AlPSnS in P3m1; optB88-vdW; volume of the unit cell (Z = 1) 99.88 Å³
Ag6SbAsO8 in P23; PBEsol; unit cell volume 232.7 Å³; number of formula units Z 1
titanium orthosilicate (TiSiO₄) in C2; rigid-ion Morse (force field); unit-cell volume (Z = 4) 480.2 Å³
scheelite lanthanum niobate; PET-MAD-S 1.6+D3(BJ) (machine-learned potential); volume of the conventional unit cell (Z = 4) 335.1 Å³
YTa₂Si₂ in P4/mbm; PBE; conventional cell volume 365.8 Å³; number of formula units Z 4; volume per atom 18.29 Å³
IrCo₅Ni₄ in P3m1; PBEsol; cell volume (10 atoms) 109.6 Å³
Sr2CuTeO6 in I4/m; r2SCAN; volume of the conventional unit cell 251.2 Å³; number of formula units Z 2
TiFeAs in P4/nmm; PBEsol; cell volume V 80.58 Å³; number of atoms in the cell 6; volume per atom 13.43 Å³
Au₂VSb in Pmmn; r²SCAN+rVV10; unit cell volume (16 atoms) 300.0 Å³
InSc₃O₆ in Cm; PBEsol; cell volume V 243.7 Å³; number of atoms in the cell 20
CdAlPSe in R3m; PBEsol; cell volume V (hexagonal axes, 12 atoms) 284.4 Å³
ordered Cd₀.₇₅Zn₀.₂₅S in P-43m; LDA; unit-cell volume 181.6 Å³; number of atoms in the cell 8; volume per atom 22.71 Å³
lithium indium sulfide (LiInS₂) in R3m; PET-OMat-S (machine-learned potential); unit cell volume (hexagonal axes, 12 atoms) 281.3 Å³; volume per atom 23.44 Å³
Ce2O3 in Ia-3; r²SCAN+U; unit cell volume 1416 Å³; number of formula units Z 16
ordered Mg₀.₂₅Hg₀.₂₅Zn₀.₅Te in R3m; MACE-MPA-0+D3(BJ) (machine-learned potential); volume of the unit cell (hexagonal axes, 24 atoms) 752.5 Å³
Sr₂Ni₂Cu₁₅ in R-3m; r2SCAN; unit cell volume (hexagonal axes, Z = 3) 791.7 Å³
witherite (barium carbonate) in Pnma; r²SCANh; unit-cell volume 304.2 Å³; number of formula units Z 4
CoMo₃ in R-3m; PET-OMat-S (machine-learned potential) (remark: not the ground state); conventional cell volume (hexagonal axes, Z = 3) 176.4 Å³; volume per atom 14.70 Å³
ordered PbAl₀.₂₅Ga₀.₇₅SiH in P3m1; PBEsol; unit-cell volume 286.0 Å³; number of atoms in the cell 16; volume per atom 17.88 Å³
GeBiSbS₄ in R3m; rev-vdW-DF2; unit-cell volume (hexagonal axes, Z = 3) 500.8 Å³; volume per atom 23.85 Å³
Sr₅Ta₄O₁₅ in P-3m1; r2SCAN; conventional cell volume (Z = 1) 320.2 Å³
CuBe₄O₄F in P3m1; r²SCAN+U; unit cell volume (10 atoms) 78.10 Å³
AuAlSnTe₄ in Imma; HSE06+D3; unit cell volume 752.4 Å³; number of atoms in the cell 28
HfZrPd₃ in C2/m; r2SCAN; unit-cell volume (Z = 4) 349.4 Å³
ordered MnSe₀.₅Te₀.₅ in P3m1; PBE (remark: not the ground state); volume of the unit cell 116.6 Å³; number of atoms in the cell 4
V2CGe in R3m; rSCAN; unit cell volume (hexagonal axes, Z = 3) 140.4 Å³; volume per atom 11.70 Å³
Cu₂ZnPbSe₄ in I-4; PBEsol; conventional cell volume (Z = 2) 374.2 Å³
LiPd2Sn in Fm-3m; PET-OMAD-S (machine-learned potential); volume of the conventional unit cell 244.0 Å³; number of atoms in the cell 16
ordered Ba₀.₅Ca₀.₅SnO₃ in Fm-3m; rigid-ion Morse (force field); unit-cell volume 540.9 Å³; number of atoms in the cell 40; volume per atom 13.52 Å³
SrAu₂SiTe₄ in I222; r²SCAN+rVV10; volume of the unit cell 498.2 Å³; number of atoms in the cell 16
ScSe₂ in P-3m1; r²SCAN+D4; unit cell volume (3 atoms) 74.01 Å³; volume per atom 24.67 Å³
Zr2CuP in Amm2; GAM; unit-cell volume (8 atoms) 134.2 Å³